{"formula": "tetragonal ZnNi2HfSb2", "sg": "I-42d", "xc": "r2SCAN", "reflectance (450 nm) [%]": 48, "reflectance (550 nm) [%]": 49, "reflectance (633 nm) [%]": 47, "reflectance (650 nm) [%]": 48}